Crystal	Space group	System	Method	Result
Zn₂Rh	Fddd, no. 70	-	DFT-r2SCAN	average interband dielectric loss factor ε″ over the 800–2500 nm band 23
ordered Sc₀.₅In₀.₅WN₃	Pm, no. 6	-1% equibiaxial strain in (100)	SevenNet-0 (machine-learned potential)	wavenumber of the lowest-lying optical phonon at the Brillouin zone centre (negative if imaginary) 44.20 cm⁻¹
BaYCuS3	Cmcm	-	DFT-r2SCAN	Fröhlich polaron binding energy E_p (hole) 61 meV; electron polaron binding energy (Fröhlich model) 50 meV
ordered Ba₀.₅Sr₀.₅CuGe	P-3m1, no. 164	-	DFT-r2SCAN	bulk modulus 54 GPa
CrFeMgO₄	Imma, no. 74	-	r²SCAN+U	cell volume per atom 11 Å³/atom
ZnMoPoO6	P21212	-	r²SCAN+rVV10	electron effective mass m* 1.50 mₑ
ordered Mg₀.₅Cd₀.₅SiP₂	I-4, no. 82	substitutional Rh impurity at the Si site (Rh(Si))	the study of a defect (r²SCAN, against HSE06's band edges)	defect formation enthalpy at mid-gap E_F under the growth conditions most favourable to the defect 2.77 eV; defect formation energy at mid-gap on the lowest-energy site under the most favorable growth conditions 2.77 eV
Al₄AuSr	Cmcm, no. 63	-	DFT-r2SCAN	shear modulus G 48.9 GPa; elastic modulus (E) 120 GPa; Poisson's ratio (μ) 0.22; ρ_calc 5.36 g/cm³; incompressibility K 72.0 GPa; universal elastic anisotropy index 0.30